Simulation summary

tetragonal BiOCl, for T = 300 K by r²SCAN+rVV10 => cutoff frequency for 50% of the phonon heat transport 56 1/cm, cutoff frequency for 90% of the phonon heat transport 327 1/cm
CuAlTeS in I212121 by r2SCAN meta-GGA => mean LO phonon frequency ω<sub>LO</sub> 43 meV